## BiGa$_{4}$As$_{3}$ in Amm2
r2SCAN+rVV10 results
bismuth electric field gradient (V$_{zz}$): -8.70 ×10²¹ V/m²
asymmetry parameter η of the Bi EFG tensor: 0.09
abs(C$_{Q}$) for Bi: 88.8 MHz
highest nuclear quadrupole resonance frequency of bismuth: 14.8 MHz

## CaAu2(SO4)4 in C2/m
r²SCAN results
Bader partial charge averaged over Ca sites: 1.76 e
Bader partial charge averaged over Au sites: 1.31 e
Bader partial charge averaged over S sites: 4.05 e
Bader partial charge averaged over O sites: -1.29 e

## Ba2ScF8 in C2/m
r²SCAN results
depth of the opposite-spin valence-band top below the VBM: 0.02 eV

## RuGdO$_{3}$ in Pnma
r²SCAN results
Bader partial charge averaged over Gd sites: 2.14 e
Bader partial charge averaged over Ru sites: 1.46 e
Bader partial charge averaged over O sites: -1.20 e

## TmLiFr$_{2}$At$_{6}$ in Fm$\bar{3}$m
HSE results
remark: 4f levels left out
computed bandgap energy: 3.4 eV

## Bi$_{3}$Al$_{3}$Cd$_{2}$ZnS$_{3}$ in Cm
GGA-PBEsol results
frequency of the lowest Γ-point optical mode (negative values denote imaginary frequencies): 38.54 cm⁻¹

## KNiC$_{2}$O$_{6}$ in R$\bar{3}$
r2SCAN+U results
CIELAB lightness L*: 26
color coordinate a*: 5
yellowness (b*): -7
C*$_{ab}$: 9

## Bi$_{3}$Rh$_{2}$Ca$_{3}$ in Cmcm
r2SCAN+rVV10 results
rhodium electric field gradient (V$_{zz}$): 5.67 ×10²¹ V/m²
asymmetry parameter η of the Rh EFG tensor: 0.06

## K3CdPu2O9 in P-3m1
r2SCAN shifted to the HSE06 gap results
computed energy difference ΔE (absorption onset minus band gap): 0.26 eV
photon energy at which the direct absorption coefficient reaches 10 μm⁻¹: 3.01 eV
589 nm absorption coefficient due to k-conserving transitions: 0.00 per μm
maximum theoretical PV efficiency for a 0.5-micrometer-thick absorber (direct absorption only): 11.3 %

## Pt$_{4}$LaB in P6/mmm
r²SCAN results
asymmetry parameter η of the B EFG tensor: 0.00

## Bi$_{2}$CaLi$_{4}$ in R$\bar{3}$m
r²SCAN results
electron density-of-states effective mass: 1.2 m₀
effective density of states at the conduction band edge at room temperature: 3.2e+19 cm^-3
energy offset of the second conduction band from the first: 0.66 eV
effective mass (holes): 0.35 m₀
valence-band density-of-states effective mass: 0.78 m₀
effective DOS N$_{v}$ (T = 300 K): 1.7e+19 cm^-3

## T′-neodymium cuprate, at the r2SCAN-D3 optimized geometry
HSE results
remark: on the structure from r²SCAN+D3, of the electrons alone, at long wavelengths
n: 2.17
double refraction: 0.265